## Cs4ClI3 (Cmmm), neutral I interstitial, 32-atom cell
HSE results
remark: doubtful: the cell, or its vacuum, may be too small for this result
calculated widest gap near the Fermi level: 3.490 eV
calculated gap between filled and empty levels: 0.000 eV

## Be2F3I (Cm, #8), +1% uniaxial strain along [010]
HSE06+BSE results
binding energy of the lowest direct exciton: 1.523 eV
energy of the lowest bright exciton: 4.727 eV
refractive index at 589 nm with excitons: 1.653

## Ba3InSe4Br (I4/mcm, #140), substitutional K impurity at the Ba site, site 8h at 0.15 0.65 0
r²SCAN+rVV10 with HSE06 band edges results
remark: further charges may be stable
zero phonon line (electron capture at charge 0): 2.49 eV
relaxation energy (electron capture at charge 0): 0.95 eV
mean phonon energy (electron capture at charge 0): 16 meV
lower bound on the Huang Rhys factor (electron capture at charge 0): 57.3
classical barrier to nonradiative capture (electron capture at charge 0): 0.63 eV
emission peak if radiative (electron capture at charge 0): 1.55 eV

## ZnInGaS3Te (P1, #1)
r²SCAN results
electron effective mass: 0.21 m_e

## La2MoO6 (P21/c), at 300 K
r²SCAN results
lattice thermal conductivity: 1.5 W/(m K)
isotopically pure lattice thermal conductivity: 1.5 W/(m K)
lattice thermal conductivity in 100 nm grains: 1.3 W/(m K)
lattice thermal diffusivity: 0.70 mm²/s
isochoric heat capacity: 2.20 MJ/(m³ K)
heat capacity weighted anharmonic linewidth percent of frequency: 5.6

## NbSe5 (Cmcm, #63)
r²SCAN+D4 results
magnetic moment: 0.0 μB/atom

## half-Heusler HfRhBi
r²SCAN shifted to the HSE06 gap results
direct absorption at 589 nm: 14 per μm
efficiency of an ideal solar cell 0.5 μm thick by direct absorption: 23.6 %

## KCd4SbP2 (R-3m)
HSE results
calculated least direct gap: 0.40 eV
calculated band gap with spin-orbit coupling: 0.18 eV
calculated least direct gap with spin-orbit coupling: 0.18 eV

## CuGa3As2Se2 (P-4m2, #115), Ga vacancy, site 1d at 0 0 0.5, in the growth that favours it most
r²SCAN with HSE06 band edges results
formation energy with Fermi level at valence band top (charge -3): 3.65 eV

## Be3Zn3SeTe5 (P3m1, #156), substitutional B impurity at the Be site (site 1 of 3), 1 in 9
HSE results
calculated widest gap near the Fermi level: 1.208 eV
calculated gap between filled and empty levels: 0.000 eV
net spin moment of the cell: 0.999 μB
largest spin moment on one atom: 0.184 μB

## Mn6Ga2N (P4/mmm, #123)
r²SCAN results
elastic constant (C11): 171 GPa
elastic constant (C12): 46.5 GPa
elastic constant (C13): 53.4 GPa
elastic constant (C33): 139 GPa
elastic constant (C44): 63.5 GPa
elastic constant (C66): 64.5 GPa

## Cu3NbTeSe3 (R3m, #160)
HSE results
electronic permittivity: 6.70
refractive index: 2.59
birefringence: 0.062
reflectance below the gap: 0.196
electronic polarisability: 29.6 Å³ per formula unit

## AlTi2O5 (Cmc21)
r²SCAN+U results
largest atomic moment: 0.61 μB
magnetisation: 0.00 T
lead of parallel spins over the best other order: -3 meV per magnetic atom

## Y6Si2AsSe3 (C2/m, #12)
r²SCAN results
formation energy: -1.7 eV/atom

## TaRhGe (Pnma, #62)
r²SCAN results
rms displacement along one axis at 0 K (Ta): 0.030 Å
rms displacement along one axis at 0 K (Rh): 0.033 Å
rms displacement along one axis at 0 K (Ge): 0.035 Å

## Co3Ni2Ir2 (C2/m, #12)
r²SCAN results
formation energy: 0.0 eV/atom

## Rb2PdF6 (Fm-3m, #225)
r²SCAN with HSE06 band edges results
remark: only lower bounds
n type limit below conduction band: -0.36 eV

## TiV2C2 (Immm, #71)
HSE results
lowest optical phonon at the zone centre (negative if imaginary): 225.6 cm⁻¹

## HfZrCu6 (Pmm2)
r²SCAN results
unscreened plasma energy of free electrons: 4.25 eV
least unscreened plasma energy over polarisations: 3.61 eV
lowest plasmon: 14.30 eV
sunlight absorbed by an opaque piece: 43 %
daylight through a 10 nm film: 27 %
width of hyperbolic range: 0.00 eV

## BaCu16Hg7Ge8S32 (P-42m, #111)
r²SCANh results
formation energy: -0.5 eV/atom

## SrCoPdGe2 (I-4m2, #119)
r²SCAN + spin-orbit coupling results
orbital moments (spins along [1 −1 0], Co): 0.076 μB

## Ba4RhSbO8 (Cmmm, #65), substitutional N impurity at the O site, site 8o at 0.25 0 0.26
DD-RSH-CAM results
transition level above valence band (+1/0): 1.44 eV
transition level below conduction band (+1/0): 1.93 eV
transition level above valence band (0/-1): 2.31 eV
transition level below conduction band (0/-1): 1.06 eV

## Sr5Sb3F (I4/mcm, #140), holes
HSE06 + spin-orbit coupling results
Seebeck coefficient at 600 K (doping 1e+18 per cm³): 471 μV/K
Seebeck coefficient at 600 K (doping 1e+19 per cm³): 279 μV/K
Seebeck coefficient at 600 K (doping 1e+20 per cm³): 126 μV/K
Seebeck coefficient at 600 K (doping 1e+21 per cm³): 47 μV/K

## Yb2Pd(BO3)2 (P-1, #2)
r²SCAN results
sizes of spin moments (with spin-orbit coupling, Yb): 0.37 μB
sizes of spin moments (with spin-orbit coupling, Pd): 0.69 μB